Calculated properties

Q: What does N12-SX give for LiTaO3 (lithium tantalate) [Cmmm]?
A: The computed band-gap energy is 4.06 eV.
In experiments on LiTaO3 (R3c), the band gap is 4.7 eV.